Computed values

Task: estimate the DFT (LDA) result for W2MnPd9 [P4/mmm].
Answer: magnetic moment 0.41 μ_B/atom